r²SCAN predicts that CsNa2TaSe3S (space group Cm) has a conventional cell volume of 515.3 Å³ and a number of atoms in the cell of 16.
rVV10 gives AgPbSeBr (space group P4/nmm) a conventional cell volume (8 atoms) of 300.5 Å³.